Simulation summary

Formula & Space group & Functional & Remark & Result \\
\hline
Ga₂HgO₂Se₂ & P2₁ & r2SCAN meta-GGA & - & net magnetic moment 0.00 μB per formula unit \\
Be₄OsZr & F4̄3m & r2SCAN meta-GGA & - & net magnetic moment 0.00 μB per formula unit \\
TaCoB2 & Pnma & DFT (PBE) & - & total spin moment 0.00 μB per formula unit \\
MnH2 & Fm-3m & HSE06 hybrid DFT & - & total magnetic moment 3.12 μB/formula unit \\
arsenous acid & R3 & r2SCAN+rVV10 & - & total magnetic moment per formula unit 0.00 μ_B \\
CoIn & Pm-3m & DFT (PBEsol) & - & total magnetic moment 0.31 μB/formula unit \\
N₄Tb₅Y & P3̄m1 & r2SCAN meta-GGA & 4f moments left out; the magnetic order is undecided & net magnetisation 1.17 μB per formula unit \\
Al₁₅C₈Tc & P3m1 & r2SCAN meta-GGA & the magnetic order is undecided & total spin moment 0.84 μB per formula unit \\